When Ge1 Hf1 (space group Pnma, orthorhombic) (using the HfSi cell parameters) is calculated with GGA-PBEsol, the average nearest-neighbour interatomic distance is 2.593 Å and the average nearest-neighbor distance at the 9-coordinate Ge site is 2.688 Å.

When Ba2 Nb1 O6 Y1 (space group Fm-3m, cubic) ((001)-plane biaxial strain: +2.4%, cell clamped out of plane) is calculated with r²SCAN, the average nearest-neighbour interatomic distance is 2.240 Å, the distance from yttrium to the closest atom in its first coordination shell is 2.236 Å and the distance from Y to its farthest first-shell neighbor is 2.301 Å.

When As1 Ga2 N1 (space group R3m, rhombohedral) ((0001)-plane biaxial strain: +1.6%, cell clamped out of plane) is calculated with r²SCAN, the average nearest-neighbour interatomic distance is 2.111 Å, the distance from nitrogen to the closest atom in its first coordination shell is 1.957 Å and the distance from N to its farthest first-shell neighbor is 2.176 Å.

We ran r²SCAN on a (110) slab of Mn2 Zn5 (space group C2/c, monoclinic) (film thickness 8.6 Å) (remark: not the ground state) and found that its average nearest-neighbour interatomic distance is 2.613 Å, its extent of the slab's atomic coordinates along the surface normal is 8.116 Å and its shortest nearest-neighbor distance is 2.573 Å.

We ran r²SCAN on Ni2 Y3 Zn3 (space group P-62m, hexagonal) (using the Y3Ni2Ag3 cell parameters) and found that its average nearest-neighbour interatomic distance is 2.824 Å and its average nearest-neighbor distance at the 10-coordinate Zn site is 3.031 Å.

When a (001) slab of Mo2 Pd3 (space group I4/mmm, tetragonal) (film thickness 9.9 Å) is calculated with r²SCAN, the average nearest-neighbour interatomic distance is 2.707 Å, the extent of the slab's atomic coordinates along the surface normal is 7.851 Å and the shortest nearest-neighbor distance is 2.700 Å.

When Si3 Y4 Zn1 (space group P4/mmm, tetragonal) (using the Y4ZnGa3 cell parameters) is calculated with r²SCAN, the average nearest-neighbour interatomic distance is 3.078 Å and the average nearest-neighbor distance at the 8-coordinate Si site is 3.080 Å.

When Ag1 Au1 Se2 (space group C2/m, monoclinic) (using the AgAuS2 cell parameters) is calculated with r²SCAN, the average nearest-neighbour interatomic distance is 2.495 Å and the average nearest-neighbor distance at the 3-coordinate Se site is 2.501 Å.

When a (010) slab of Ge1 S2 (space group Fdd2, orthorhombic) (film thickness 20.7 Å) is calculated with r²SCAN, the average nearest-neighbour interatomic distance is 2.227 Å, the extent of the slab's atomic coordinates along the surface normal is 19.19 Å and the shortest nearest-neighbor distance is 2.204 Å.

When Nb2 Ni1 Ta1 W4 (space group C2/m, monoclinic) (using the TiTaNb2W4 cell parameters) is calculated with r²SCAN, the average nearest-neighbour interatomic distance is 2.775 Å and the average nearest-neighbor distance at the 8-coordinate Ni site is 2.785 Å.

When a (010) slab of Cu2 Ni1 O3 (space group Pmmn, orthorhombic) (film thickness 9.3 Å) is calculated with GGA-PBEsol (remark: not the ground state), the average nearest-neighbour interatomic distance is 1.949 Å, the extent of the slab's atomic coordinates along the surface normal is 7.456 Å and the shortest nearest-neighbor distance is 1.919 Å.

When a (001)-oriented film of Sb5 Sc4 Ti1 (thickness ≈ 14 Å, indexed as {100} in the underlying cubic cell, Zr substituted for the outermost Sc) is calculated with GGA-PBEsol, the average nearest-neighbour interatomic distance is 2.811 Å, the thickness between the outermost atoms is 11.97 Å and the nearest-neighbour distance from a substitution site to the rest of the slab is 2.763 Å.

When AcFeO6Br (space group P312) (on the lattice of AcFeO6I) is calculated with r²SCAN, the average nearest-neighbour interatomic distance is 2.005 Å and the average nearest-neighbor distance at the 6-coordinate Br site is 2.025 Å.

We ran GGA-PBEsol on a (110)-oriented film of In1 Mg3 Zn2 (thickness ≈ 9 Å, indices referred to the ordered cell, Ca substituted for the outermost Mg) and found that its average nearest-neighbour interatomic distance is 2.826 Å, its thickness between the outermost atoms is 8.686 Å and its nearest-neighbour distance from a substitution site to the rest of the slab is 3.002 Å.

We ran GGA-PBEsol on Hg4 S3 Te1 (space group Pm, monoclinic) (using the Cd4S3Te cell parameters) and found that its average nearest-neighbour interatomic distance is 2.551 Å and its average nearest-neighbor distance at the 4-coordinate Hg site is 2.598 Å.

When the (001) surface of BiInS3 (space group Pnma) (19.5 Å film) is calculated with HSE, the average nearest-neighbour interatomic distance is 2.565 Å, the extent of the slab's atomic coordinates along the surface normal is 18.75 Å and the shortest nearest-neighbor distance is 2.519 Å.

We ran r²SCAN on a (101) slab of Ni2 Si3 Ti1 (space group I4/mmm, tetragonal) (film thickness 11.0 Å) and found that its average nearest-neighbour interatomic distance is 2.274 Å, its extent of the slab's atomic coordinates along the surface normal is 9.753 Å and its shortest nearest-neighbor distance is 2.135 Å.

We ran r²SCAN on the (10-10) surface of TiCu3 (space group P63/mmc) (9.2 Å film) and found that its average nearest-neighbour interatomic distance is 2.480 Å, its extent of the slab's atomic coordinates along the surface normal is 7.186 Å and its shortest nearest-neighbor distance is 2.429 Å.

When a (11-20) slab of Ba1 In1 Pt1 Zn1 (space group R3m, rhombohedral) (film thickness 9.0 Å) is calculated with r²SCAN, the average nearest-neighbour interatomic distance is 2.768 Å, the extent of the slab's atomic coordinates along the surface normal is 7.242 Å and the shortest nearest-neighbor distance is 2.523 Å.

When Co1 Ir3 Ru2 (space group Amm2, orthorhombic) (+2% [100] uniaxial strain, lateral dimensions fixed) is calculated with GGA-PBEsol, the average nearest-neighbour interatomic distance is 2.624 Å, the distance from iridium to the closest atom in its first coordination shell is 2.590 Å and the distance from Ir to its farthest first-shell neighbor is 2.751 Å.

When Na2 O6 Se1 Si1 (space group R3, rhombohedral) ((11-20)-plane biaxial strain: +2.25%, cell clamped out of plane) is calculated with r²SCAN, the average nearest-neighbour interatomic distance is 1.894 Å, the distance from silicon to the closest atom in its first coordination shell is 1.785 Å and the distance from Si to its farthest first-shell neighbor is 1.826 Å.

When Ca1 La1 Pt1 Rh1 (space group Amm2, orthorhombic) (using the CaLaRhNi cell parameters) is calculated with GGA-PBEsol, the average nearest-neighbour interatomic distance is 2.813 Å and the average nearest-neighbor distance at the 2-coordinate Pt site is 2.702 Å.

We ran HSE06+D3 on C5H9Br4Hg2NO2 (space group P1, triclinic) (using the C5H9Cl4Hg2NO2 cell parameters) and found that its average nearest-neighbour interatomic distance is 1.455 Å and its mean distance between the Br site and its first-shell neighbors is 2.574 Å.

We ran r²SCAN on La4Ni4Ge2AsP (space group Imm2) (+2.4% uniaxial strain along [010], other dimensions held) and found that its average nearest-neighbour interatomic distance is 2.614 Å, its distance from phosphorus to the closest atom in its first coordination shell is 2.291 Å and its distance from P to its farthest first-shell neighbor is 2.328 Å.